Calculated properties

NaCl-type magnesium selenide, +3% strain along the [110] axis, no transverse cell relaxation; DFT-PBEsol; hole mass (harmonic mean over directions) 0.326 m_e; energy relative to the unstrained cell 6.426 meV/atom; uniaxial stress, positive in tension 3.304 GPa
3C-silicon carbide, uniaxially strained by -2% along [110]; DFT (LDA); hole mass (harmonic mean over directions) 0.529 m_e; energy relative to the unstrained cell 6.353 meV/atom; uniaxial stress, positive in tension -10.24 GPa; vs expt.: unstrained SiC (3C, F-43m): hole mass 0.45 m_e
cubic BAs (F-43m), -1.2% biaxial strain in the (111) plane; DFT-PBE; hole mass (harmonic mean over directions) 0.236 m_e; energy relative to the unstrained cell 4.480 meV/atom; mean in-plane stress, positive in tension -4.370 GPa
LaAl3O6 (P3m1); DFT-r2SCAN (remark: doubtful); hole mass (harmonic mean over directions) 1.567 m_e
PdPtSe2S2 (No. 2); rev-vdW-DF2 (remark: doubtful: the gap is so narrow that the bands may be inverted); hole mass (harmonic mean over directions) 0.697 m_e
zinc-blende BP (F-43m), at 2 GPa; DFT (LDA); hole mass (harmonic mean over directions) 0.286 m_e
fluorite CdF2 (Fm-3m), at 3 GPa; DFT-PBEsol; hole mass (harmonic mean over directions) 2.762 m_e
lithium zinc aluminum fluoride LiZnAlF6 (No. 149); r2SCAN+D3(BJ); hole mass (harmonic mean over directions) 2.025 m_e
zinc cadmium rhodium oxide ZnCdRh4O8 (No. 216); DFT (LDA) (remark: doubtful); hole mass (harmonic mean over directions) 2.074 m_e
BaAuSF (P4/nmm); DFT-PBEsol; hole mass (harmonic mean over directions) 0.621 m_e
cubic cadmium selenide (No. 216), +2.4% isotropic strain within the (111) plane; DFT (LDA); hole mass (harmonic mean over directions) 0.218 m_e; energy relative to the unstrained cell 8.773 meV/atom; mean in-plane stress, positive in tension 2.093 GPa; vs expt.: unstrained CdSe (P63mc): hole mass 0.6 m_e
tantalum(V) oxide (No. 25), -3.6% strain along the [010] axis, no transverse cell relaxation; DFT-PBEsol; hole mass (harmonic mean over directions) 1.900 m_e; uniaxial stress, positive in tension -13.48 GPa